At the HSE06 hybrid DFT level, Ti₂SnO₆ (P3̄1m, no. 162) shows a birefringence at 193 nm on HSE06's bands of 0.074 and a refractive index at 193 nm on HSE06's bands of 2.09.